DFT results

At the r²SCAN level, NaLaO<sub>2</sub> [R-3m, No. 166] shows a cell volume (hexagonal axes) of 192.2 Å³ and a number of atoms in the cell of 12.
According to r²SCAN, K<sub>2</sub>PtSb<sub>2</sub> [Cmmm, No. 65] has a cell volume of 320.7 Å³ and a number of atoms in the cell of 10.
According to PET-OMAD-S (machine-learned potential), Pb3Zn4Te7 [Cm] has a cell volume (Z = 2) of 948.2 Å³.
According to r²SCAN, CsTcO(OH)F2 [P21/m] has a cell volume of 450.2 Å³, a number of formula units Z of 4 and a volume per atom of 16.08 Å³.
According to SevenNet-l3i5 (machine-learned potential), Na<sub>3</sub>CaYSe<sub>4</sub> [P-43m, No. 215] has a cell volume of 283.2 Å³, a number of formula units Z of 1 and a volume per atom of 31.47 Å³.
According to MACE-MPA-0 (machine-learned potential), AgIn2 [P-3m1] has a cell volume of 70.56 Å³ and a number of atoms in the cell of 3.
At the r2SCAN+U level, hausmannite (Mn<sub>3</sub>O<sub>4</sub>) shows a cell volume of 316.7 Å³ and a number of formula units Z of 4.
At the rev-vdW-DF2 level, β-W-type Nb<sub>3</sub>In shows a cell volume of 150.4 Å³ and a number of formula units Z of 2.
According to SOGGA11, Y<sub>2</sub>Zr<sub>2</sub>GeSi [P4mm, No. 99] has a cell volume (6 atoms) of 143.0 Å³ and a volume per atom of 23.83 Å³.
At the r²SCAN level, BaCaNi [P21/m] shows a cell volume of 211.8 Å³ and a number of atoms in the cell of 6.
At the r²SCAN level, Ca<sub>2</sub>RuAgN [P4/mmm, No. 123] shows a cell volume (Z = 1) of 95.80 Å³.
According to r2SCAN+rVV10, Bi<sub>2</sub>MnHfS<sub>6</sub> [Pbcn, No. 60] has a cell volume of 884.4 Å³ and a number of atoms in the cell of 40.